lithium mercury gallium sulfide LiHg2GaS4 (space group I-42m)
functional: r2SCAN+rVV10
formation enthalpy: -0.7 eV/atom

Zr3SSe5 (space group P3m1)
functional: DFT-LDA
V/N: 23 Å³ per atom

Pt(111) coating on In2O3(110) (bixbyite type)
functional: r2SCAN+rVV10
interlayer distance at the interface: 2.00 Å

Fm-3m PbSe(100) grown on Ia-3 AgSbF6(100)
functional: r2SCAN+rVV10
interfacial work of separation: 0.66 J/m^2
minimum distance across the interface d_min: 2.47 Å
potential step due to the interface dipole: -0.70 eV